First-principles data

According to r2SCAN meta-GGA, MnMo5Nb6 (space group Immm) has a conventional cell volume (24 atoms) of 397.0 Å³.
According to DFT (PBEsol), AlV (space group P-6m2) has a conventional cell volume of 28.42 Å³ and a number of atoms in the cell of 2.
At the PET-OMat-S (machine-learned potential) level, CCePRu2 (space group Cmcm) shows a conventional cell volume (Z = 4) of 302.5 Å³.
According to r2SCAN meta-GGA, HgS2 (space group Pa-3) has a conventional cell volume (Z = 4) of 268.1 Å³.
At the PET-OMat-S (machine-learned potential) level, AlN4Sc3 (space group Pm-3m) shows a conventional cell volume of 87.36 Å³ and a number of formula units Z of 1.
According to PET-MAD-S 1.6 (machine-learned potential), S4Sc2Sr (space group I422) has a conventional cell volume of 364.3 Å³ and a number of atoms in the cell of 14.
At the HSE06+D3 level, Tm2S3 (space group Pnma) shows a conventional cell volume of 393.0 Å³ and a number of atoms in the cell of 20.
At the SevenNet-0 (machine-learned potential) level, In4NiPd (space group P4/mmm) shows a conventional cell volume (6 atoms) of 127.1 Å³ and a volume per atom of 21.18 Å³.
According to DFT-LDA, hafnium tetrachloride (space group P2/c) has a conventional cell volume of 246.5 Å³ and a number of atoms in the cell of 10.
At the DFT (PBEsol) level, Cd3Mg2SeTe4 (space group I-4m2) shows a conventional cell volume of 645.3 Å³, a number of formula units Z of 2 and a volume per atom of 32.27 Å³.
At the r2SCAN meta-GGA level, NbW (space group P4/nmm) shows a conventional cell volume of 67.34 Å³, a number of atoms in the cell of 4 and a volume per atom of 16.84 Å³.
According to r²SCAN+U, INaNiO6 (space group P312) has a conventional cell volume (Z = 1) of 109.4 Å³.
At the r²SCAN+U level, AlLaMnO4 (space group P3) shows a conventional cell volume (Z = 9) of 694.9 Å³ and a volume per atom of 11.03 Å³.
At the PBE+D3(BJ) level, ordered Mg0.6Zn0.4Se (space group Immm) shows a conventional cell volume of 390.9 Å³ and a number of atoms in the cell of 20.
According to DFT (PBE), Ba2O6RuZr (space group P4/mmm) has a conventional cell volume of 141.7 Å³ and a number of atoms in the cell of 10.
At the r²SCAN+rVV10 level, Cd2Se4SrZn (space group I-4) shows a conventional cell volume of 470.7 Å³, a number of atoms in the cell of 16 and a volume per atom of 29.42 Å³.
At the r2SCAN meta-GGA level, Mg4OSe3 (space group Pmn21) shows a conventional cell volume of 345.1 Å³ and a number of formula units Z of 2.
At the MACE-MPA-0 (machine-learned potential) level, Ba2FeO6V (space group Pmm2) shows a conventional cell volume of 135.5 Å³ and a number of formula units Z of 1.
According to CHGNet 0.3.0 (machine-learned potential), gallium (space group Cmcm) (remark: doubtful: it relaxed to a cell whose proportions differ from the given one's by over 8%) has a conventional cell volume (4 atoms) of 79.78 Å³.
At the r²SCAN+rVV10 level, FNaO3W (space group P21) shows a conventional cell volume of 152.0 Å³ and a number of formula units Z of 2.
At the DFT (PBEsol) level, BeFe2NiSc4 (space group R-3m) shows a conventional cell volume (hexagonal axes) of 1107 Å³ and a number of formula units Z of 9.
According to HSE06 hybrid DFT, Mn3O4 (space group I41/amd) has a conventional cell volume of 314.4 Å³ and a number of formula units Z of 4.
According to DFT (PBEsol), Al4CN2S (space group I-42m) has a conventional cell volume of 202.0 Å³, a number of atoms in the cell of 16 and a volume per atom of 12.62 Å³.
According to DFT (PBE), rubidium magnesium chloride (space group P63/mmc) has a conventional cell volume of 282.0 Å³, a number of formula units Z of 2 and a volume per atom of 28.20 Å³.